r2SCAN meta-GGA run on TlCoF₆ (R3̄, #148) finished: formation energy per atom = -2.03 eV per atom
mBEEF run on TaAlAg4 (F-43m) finished: formation energy per atom = 0.52 eV per atom
r2SCAN meta-GGA run on Ti₄RuRh (P4/mmm, #123) finished: formation energy per atom = -0.62 eV per atom
r2SCAN meta-GGA run on V₂AuSn (I4/mmm, #139) finished: formation energy per atom = -0.18 eV per atom